Task: estimate the r2SCAN+rVV10 result for monoclinic Y6Bi2TeSe3 (C2/m).
Answer: reflectance at 450 nm 31 %, reflectance at 550 nm 28 %, reflectance at 633 nm 30 % and reflectance at 650 nm 31 %

Q: What does SevenNet-l3i5 (machine-learned potential) give for orthorhombic Ba2AgMg (Amm2)?
A: The formation energy from the elements is -0.18 eV per atom.

Q: What does hybrid DFT (HSE06) give for the In(Si)-Si(i) associate in Si?
A: The charge-state transition level (+1/0) referenced to the VBM is 1.13 eV and the donor ionization energy (+1/0) is 0.01 eV.

Task: estimate the HSE06 with spin–orbit coupling result for ZnMoN2 (P63/mmc).
Answer: undoped Seebeck coefficient at 600 K in the density-of-states scattering model 448 uV/K and undoped Seebeck coefficient at 900 K in the density-of-states scattering model 329 uV/K

Q: What does r2SCAN with HSE06 band edges give for interstitial O in LiZn(CO3)(OH) (Pmn21) (in the growth that favours it most)?
A: The formation energy at the VBM for charge state +1 is 1.58 eV, the formation energy at the VBM for charge state 0 is 2.83 eV, the formation energy at the VBM for charge state -1 is 5.55 eV and the formation energy at the VBM for charge state -2 is 8.79 eV.

Q: What does r2SCAN+U shifted to the HSE06 gap give for rhombohedral Ra2LaWO6 (R-3m)?
A: The n∞ is 2.32, the high-frequency dielectric constant is 5.38, the refractive index at 589 nm is 2.09, the Δn(λ → ∞) is 0.086, the Δn at 589 nm is 0.012 and the photon energy hν at the 1 per micron onset of direct absorption is 1.21 eV.

Q: What does DFT (r2SCAN) give for Ba2InGe3 (Cm)?
A: The interband contribution to ε2 at 0.5 eV is 18, the interband contribution to ε2 at 0.75 eV is 13, the interband contribution to ε2 at 1 eV is 9.7, the interband contribution to ε2 at 1.25 eV is 10, the interband contribution to ε2 at 1.5 eV is 10 and the interband contribution to ε2 at 2 eV is 13.

Task: estimate the r2SCAN with HSE06 band edges result for interstitial H in Pr2MoB2O9 (P-1) (in the growth that favours it most) (remark: further charges may be stable).
Answer: formation energy at the VBM for charge state +1 -2.23 eV, formation energy at the VBM for charge state 0 1.70 eV and formation energy at the VBM for charge state -1 5.58 eV

Q: What does DFT (r2SCAN) give for monoclinic GaAl2CrS6 (C2/c)?
A: The energy above hull (E_hull) is 82 meV atom⁻¹, the cohesive energy (E_coh) is 4.14 eV per atom and the theoretical density is 3.21 g/cm3.

Q: What does DFT (r2SCAN) give for monoclinic Ac5Os2O12 (C2/m)?
A: The net magnetization is 0.00 μB/atom.

Q: What does MACE-MPA-0 (machine-learned potential) give for hexagonal Ti6SeO5 (P-62m)?
A: The K0 is 188 GPa.

Task: estimate the DFT (r2SCAN) result for cubic Ni5CoS8 (F-43m).
Answer: log-log slope of magnetic moment versus volume 4.22 and bulk modulus −V(∂P/∂V) 91.6 GPa

Q: What does hybrid DFT (HSE06) give for orthorhombic Tl2GeClBr3 (Immm)?
A: The R(589 nm) is 24.88 %, the refractive index at 589 nm is 2.950 and the k at 193 nm is 1.683.

Task: estimate the DFT (PBEsol) result for tetragonal Ta2V2Si4SbP3 (I4mm).
Answer: vL (polycrystal) 6.492 km s⁻¹, polycrystalline shear wave velocity 3.797 km s⁻¹ and Debye temperature from elastic constants 511.4 K

Q: What does DFT (r2SCAN) give for monoclinic Sc5GeSe5 (C2/m)?
A: The elastic constant C44 is 39.3 GPa, the elastic constant C55 is 57.8 GPa, the elastic constant C66 is 40.2 GPa, the elastic constant C15 is -12.6 GPa, the elastic constant C25 is 1.0 GPa and the elastic constant C35 is 13.7 GPa.

Q: What does DFT (LDA) give for hexagonal TiTe2 (P63/mmc)?
A: The softest optical mode frequency at q = 0 (negative if unstable) is 27.58 cm^-1.